* AgRhSnS4 (Imma), at 600 K: r²SCAN median free path of the heat carriers 31 nm, median v_g of heat-carrying phonons 2.3 km/s, median τ_ph (heat carriers) 11 ps
* Cu2GeSSe2 (Imm2): GGA-PBEsol wavenumber of the lowest-lying optical phonon at the Brillouin zone centre (negative if imaginary) 52.27 cm^-1
* anatase TiO2 (I41/amd), Al on Ti's site next to N on O's site: r²SCAN ΔE relative to the closest pair (lowest found, q = -2, d = 3.87 Å) -0.31 eV, ΔE relative to the closest pair (lowest found, q = -2, d = 4.24 Å) -0.31 eV, ΔE relative to the closest pair (lowest found, q = -2, d = 4.27 Å) -0.30 eV
* MnCsBr3 (P6_3/mmc): r²SCAN elastic stiffness c33 41.4 GPa, elastic stiffness c44 3.3 GPa, elastic stiffness c66 9.0 GPa [experiment: C33 = 39.3 GPa (single crystal, 298 K, ultrasonic phase comparison), C44 = 2.9 GPa (single crystal, 298 K, ultrasonic phase comparison)]
* non-crystalline tin silicon tungsten oxide (Si/(Sn+Si+W) = 0.3, W/(Sn+Si+W) = 0.2): r²SCAN+rVV10 (remark: a learned potential made the glass) harmonic heat capacity at 500 K 0.485 J g⁻¹ K⁻¹, harmonic heat capacity at 600 K 0.507 J g⁻¹ K⁻¹
* NiV2Ti (P4mm): r²SCAN (remark: With all its spins parallel, the crystal lies 26 meV per spin above this order in r2SCAN, which is far less than in the model. So its spins don't follow the model, and none of these values can be relied on) antiferromagnetic-to-paramagnetic transition temperature 217 K, mean-field critical temperature 414 K, Curie-Weiss temperature θ_CW -541 K, bandwidth of the spin-wave dispersion 270 meV, highest magnon speed 78 km/s, slowest magnon speed 36 km/s
* TaBa2S2Se2(100) surface (I4/mmm), film thickness 7.2 Å: GGA-PBEsol work function φ 3.3 eV
* Au2CoZr6 (P-62m): r²SCAN ε_1 at 633 nm -6.1, optical dielectric constant (imaginary part, 633 nm) 21